Simulation summary

| Crystal | Space group | Case | Method | Remark | Result |
|---|---|---|---|---|---|
| rhombohedral Hf$_{2}$TaC$_{2}$ (hafnium tantalum carbide) | #166 | - | r²SCAN | - | formation energy -0.85 eV per atom |
| orthorhombic In$_{2}$WO$_{6}$ (indium tungsten oxide) | #60 | no spin | r2SCAN+rVV10 | - | volume 12.0 Å³ per atom |
| CsNbO(P2O7) | P21/c | - | r²SCAN | - | hole mass (along a) 5.1 m_e |
| kesterite AgCuZnSnSe$_{4}$ | - | mobile electrons | r2SCAN+SOC | The undoped crystal's own electrons and holes change the coefficient by 10 μV/K or more up to 10¹⁸ per cm³ at 600 K and up to 10¹⁹ at 900 K, and the second set's often at heavier doping and lower temperature too. Those values hang on the gap, and on giving electrons and holes the same relaxation time. r2SCAN usually makes a gap too narrow. HSE06 gives these bands a gap of 0.75 eV | Seebeck coefficient at 300 K (doping 1e+18 per cm³) -123 μV/K; Seebeck coefficient at 300 K (doping 1e+19 per cm³) -52 μV/K; Seebeck coefficient at 300 K (doping 1e+20 per cm³) -55 μV/K |